First-principles data

With r2SCAN with HSE06 band edges, we obtain for a native O interstitial in PbB4O7 [No. 31] a ZPL energy for electron capture by the +1 charge state of 4.76 eV, a dFC (electron capture, initial charge state +1) of 1.05 eV, an Eem (radiative e⁻ capture, initial charge +1) of 3.71 eV and an emission bandwidth at room temperature for electron capture by a center of charge +1 of 0.71 eV.
With r2SCAN+rVV10, we obtain for Bi(0001) on rhombohedral trifluoride-structured AlF3(11−20) an equilibrium interface separation deq of 1.99 Å.
Calculations on C13H10N4O [No. 2] with r2SCAN+rVV10 yield a 2p-projected electron count per N site in the occupied bands of 3.1 and a band center ε_2p − E_VBM of occupied N states of -4.54 eV.
With hybrid DFT (HSE06), we obtain for Cl on O's site in CaO2 [C2/c] a charge-state transition level (+1/0) referenced to the VBM of 1.59 eV, a charge-state transition level (+1/0) under the CBM of 3.71 eV, a charge-state transition level (0/−1) referenced to the VBM of 2.02 eV and a charge-state transition level (0/−1) under the CBM of 3.28 eV.
Calculations on SrBaAsCl [No. 160] with r2SCAN+rVV10 shifted to the HSE06 gap yield a refractive index n (λ → ∞) of 2.35, an electronic part of the relative permittivity (εel) of 5.51, a refractive index at 589 nm of 2.81, a birefringence in the long-wavelength limit of 0.017, a Δn at 589 nm of 0.122 and a photon energy at which the direct absorption coefficient reaches 1 μm⁻¹ of 1.96 eV.
With r2SCAN shifted to the HSE06 gap, we obtain for ScCdCsF6 [No. 74] an a-axis refractive index at 589 nm of 1.48, a nb(589 nm) of 1.47 and a refractive index along the c axis at 589 nm of 1.48.
Calculations on Ru2HfY [No. 123] with DFT (r2SCAN) yield an Y 4d projected DOS at the Fermi level (states/eV per Y atom) of 0.28, a Hf 5d projected DOS at the Fermi level (states/eV per Hf atom) of 0.27 and a Ru 4d projected DOS at the Fermi level (states/eV per Ru atom) of 0.30.
With r2SCAN+rVV10 shifted to the HSE06 gap, we obtain for HfTe4Cl6 [No. 2] a refractive index n (λ → ∞) of 2.61, an electronic part of the relative permittivity (εel) of 6.79, a refractive index at 589 nm of 1.47, a birefringence in the long-wavelength limit of 0.890, a Δn at 589 nm of 1.289 and a photon energy at which the direct absorption coefficient reaches 1 μm⁻¹ of 1.44 eV.
Calculations on CuMnSnS4 [Imma] with DFT (r2SCAN) (remark: without LO-TO splitting) yield a highest optical phonon frequency at Γ of 362 cm-1.
With r2SCAN+rVV10, we obtain for amorphous scandium zirconium hafnium oxide (Sc0.49Zr0.3Hf0.21O1.755) (remark: a learned potential made the glass; this method failed its lab check; its conductivities tend to be low) an Allen–Feldman κ at 600 K of 1.19 W/mK.
With DFT (r2SCAN), we obtain for Pt7Cu2 [P-31m] a Pt 5d projected DOS at the Fermi level (states/eV per Pt atom) of 0.97 and a Cu 3d projected DOS at the Fermi level (states/eV per Cu atom) of 0.38.
With DFT (r2SCAN), we obtain for a neutral Zr-site vacancy in Heusler AlZrPd2 [No. 225] (μ_Zr at the Zr-rich limit) an unrelaxed formation energy E_f of 2.75 eV and a change in total magnetic moment of 0.0 μ_B.
Calculations on Mg4La2Ca3 [No. 164] with DFT (r2SCAN) yield a ρλ along the worst axis of 28.4 ×10⁻¹⁶ Ω m² and a charge-current spin polarization Pj of -7 %.
With PET-OMat-S (machine-learned potential), we obtain for AgPdSrBa [No. 216] a volume per atom of 30.5 A^3/atom.
Calculations on Mo3Ti2Si4 [No. 62] with DFT (r2SCAN) yield an average atomic basin volume of titanium from Bader analysis of 10.6 Å³, an average atomic basin volume of molybdenum from Bader analysis of 15.5 Å³ and an average atomic basin volume of silicon from Bader analysis of 15.9 Å³.
Calculations on the P-vacancy pair (P_Si–V_Si) in beta-Si3N4 with hybrid DFT (HSE06) (remark: P_Si–v_Si(-5) may not be converged; P_Si–v_Si can rearrange into a lower defect) yield a charge-state transition level (−3/−5) referenced to the VBM of 5.70 eV and a charge-state transition level (−3/−5) under the CBM of 0.08 eV.